Computed values

With HSE, we obtain for CoInGaO₄ (space group #74) a calculated band gap of 2.4 eV.
With r2SCAN+rVV10, we obtain for Ag₂HgSnTeSe₃ (space group #8) a calculated band gap of 0.0 eV.